CuCdAlTe3 (space group Cm) was studied in r2SCAN, where its refractive index nb (E ∥ b) equals 2.858, its refractive index with the optical electric field at polar angle 54° from the z-axis and azimuthal angle 0° from the x-axis equals 2.914 and its refractive index with the optical electric field at polar angle 36° from the z-axis and azimuthal angle 180° from the x-axis equals 2.932. Within r2SCAN, Cu₂GaSe₃ (space group Imm2) is found to have an Im ε_inter at ħω = 3 eV of 3.7 and an Im ε_inter at ħω = 5 eV of 8.1. Within HSE06, Ca₂PbI₆ (space group R3̄m) is found to have a theoretical bandgap energy of 3.30 eV. MgPd₂Al₅ (space group Immm) was studied in r2SCAN (remark: metallic, and in good metals electrons carry most of the heat), where its bulk/shear modulus ratio equals 4.53, its longitudinal sound velocity equals 5.11 km s⁻¹, its transverse wave speed cT equals 2.11 km s⁻¹, its Debye sound velocity vD equals 2.39 km s⁻¹, its T_Debye equals 276 K and its lower limit of lattice thermal conductivity equals 0.78 W/m-K. Within r2SCAN + spin-orbit coupling, PdPt3Cu2 (space group P-3m1) is found to have a local orbital moment on Cu for spin quantisation along the c axis of 0.000 μ_B and an orbital moment μL of Cu for spins parallel to the a axis of -0.003 μ_B. Na₃LiU₃S₈ (space group R3̄m) was studied in r2SCAN shifted to the HSE06 gap, where its theoretical absorption onset energy minus bandgap equals 0.08 eV, its photon energy at which the direct absorption coefficient reaches 10 μm⁻¹ equals 2.41 eV, its direct absorption coefficient at 589 nm equals 0.00 per μm and its photovoltaic efficiency limit of a 0.5 μm film from direct optical transitions equals 14.6 %. Within r2SCAN+rVV10, amorphous Ta₁₂.₅Si₁₂.₂Hf₆.₆O₆₈.₈ (remark: a learned potential made the glass; this method failed its lab check; its conductivities tend to be low) is found to have a κAF(600 K) of 0.720 W/m-K. Within r2SCAN+U, Cu₃NiO₆ (space group C2/m) is found to have a theoretical Eg (direct) of 0.49 eV. SiGe (space group P3m1) was studied in GFN1-xTB (tight binding), where its lowest zone-centre optic mode frequency (negative when imaginary) equals 48.64 cm⁻¹. Within r2SCAN, In hopping between interstitial positions in zinc-blende ZnTe (space group F4̄3m) (+3 charge state) (remark: In r2SCAN a form with the displaced host atom further from the guest, or the host further rearranged, lies up to 0.9 eV below the lowest compact form) is found to have a migration barrier for 3D percolation of 0.57 eV. Within r2SCAN, K2BiRuO6 (space group Fm-3m) (remark: doubtful) is found to have a magnetic moment of 0.11 μB/atom. Ti₃Mo₄ (space group I4/mmm) (ε_biax = +1.6% in the (001) plane) was studied in HSEsol, where its N(E) within ~0.2 eV of EF equals 0.741 states/eV per atom, its elastic strain energy equals 8.390 meV atom⁻¹ and its average in-plane stress (σxx + σyy)/2 (tensile > 0) equals 5.525 GPa.